With PET-MAD-S 1.6 (machine-learned potential), we obtain for HfZr2TiN4 (space group P-6m2) a min. optical phonon freq. at Γ (imag. as negative) of 116.7 cm^-1. Calculations on LaCu2Ni3 (space group P6/mmm) with MACE-MPA-0 (machine-learned potential) yield a min. optical phonon freq. at Γ (imag. as negative) of 52.62 cm^-1. Calculations on Li2LaO6I (space group R-3) (at 8 GPa) with DFT (r2SCAN) yield a min. optical phonon freq. at Γ (imag. as negative) of 116.7 cm^-1, a one-third of the trace of the high-frequency dielectric tensor of 3.490, a direction-averaged n(0) of 1.868 and a ne − no of 0.068. With MACE-MPA-0 (machine-learned potential), we obtain for CuZn2GaTe4 (space group I-42m) ((100)-plane biaxial strain: +1.6%, cell clamped out of plane) a min. optical phonon freq. at Γ (imag. as negative) of 57.16 cm^-1.